DFT (r2SCAN) run on a-Ni₀.₄₁Cu₀.₂₄Al₀.₂₃P₀.₁₂ (remark: a learned potential made the glass; this method failed its lab check) finished: total thermal conductivity at 100 K = 2.17 W m⁻¹ K⁻¹, total thermal conductivity at 150 K = 3.10 W m⁻¹ K⁻¹, total thermal conductivity at 200 K = 3.97 W m⁻¹ K⁻¹, total thermal conductivity at 250 K = 4.83 W m⁻¹ K⁻¹, total thermal conductivity at 400 K = 7.36 W m⁻¹ K⁻¹, total thermal conductivity at 500 K = 9.01 W m⁻¹ K⁻¹
DFT (r2SCAN) run on melt-quenched amorphous W₀.₆₂Zr₀.₂₁N₀.₁₇ (remark: a learned potential made the glass; some cells are partly ordered; this method failed its lab check) finished: total thermal conductivity at 600 K = 8.84 W m⁻¹ K⁻¹
DFT (r2SCAN) run on a-Zr₀.₇₃W₀.₂₇ (remark: a learned potential made the glass; this method failed its lab check) finished: total thermal conductivity at 600 K = 11.1 W m⁻¹ K⁻¹
DFT (r2SCAN) run on a-Ni₀.₅₇Zn₀.₄₃ (remark: a learned potential made the glass; some cells are partly ordered; this method failed its lab check) finished: total thermal conductivity at 600 K = 18.8 W m⁻¹ K⁻¹
DFT (r2SCAN) run on a-Ti₀.₄₃Zr₀.₃Si₀.₂₇ (remark: a learned potential made the glass; this method failed its lab check) finished: total thermal conductivity at 600 K = 8.10 W m⁻¹ K⁻¹